Simulation summary

We ran r²SCAN+rVV10 on NaPuGe2Br8 (space group #10) and found that its magnetisation μ_0M is 0.16 T.
We ran r2SCAN on Sr2MgReO6 (space group C2/m) and found that its magnetisation μ_0M is 0.095 T and its degree of spin polarisation at the Fermi energy is 100 %.